Formula, Symmetry, Method, Result, measured
Ga1 H1 O2, "R3m, No. 160", DFT-HSE06, computed min. direct gap 5.80 eV, "Ga1 H1 O2 (α, Pnma): optical gap = 5.27 eV (direct allowed transition, sol-gel dip-coated film on quartz, UV-VIS absorption)"
OH2I2, Cm, r2SCAN+D4, computed min. direct gap 2.02 eV, -
In1 K1 Sc2 Te4, "P2/m, No. 10", DFT-HSE06, computed min. direct gap 0.87 eV, -
Cs2ClF3, I4mm, DFT-HSE06, computed min. direct gap 5.15 eV, -
Ca1 Hf1 O3, "R3c, No. 161", DFT-HSE06, computed min. direct gap 6.42 eV, -
Ba1 Mn3 O4, "Cm, No. 8", r2SCAN+U, computed min. direct gap 2.06 eV, -
Cr1 O3 Rb2, "Cmce, No. 64", r2SCAN+U, computed min. direct gap 1.75 eV, -
α-Bi2O3, -, DFT-HSE06, computed min. direct gap 3.51 eV, "Bi2O3 (β, tetragonal, P-421c): band gap = 2.58 eV"
Cu2 O4 S1, "Fddd, No. 70", r2SCAN+D4, computed min. direct gap 1.65 eV, -
rhombohedral FeF3, -, DFT-r2SCAN, computed min. direct gap 2.96 eV, -
Li2WO4(IV), -, DFT-HSE06, computed min. direct gap 5.57 eV, -
CsScF4, P4/mmm, DFT-PBE, computed min. direct gap 5.98 eV, -
Ca1 Co4 O5, "Pbcn, No. 60", r2SCANh, computed min. direct gap 1.84 eV; ρ 4.70 g/cc, -
Co2O2(SO4)·3H2O, "Cc, No. 9", DFT-HSE06, computed min. direct gap 4.00 eV; ρ 3.25 g/cc, -
Ca1 Mg1 Sn1, "P4/nmm, No. 129", DFT-HSE06, computed min. direct gap 0.27 eV, -
NaBaVS4, I-4, DFT-PBE, computed min. direct gap 1.06 eV, -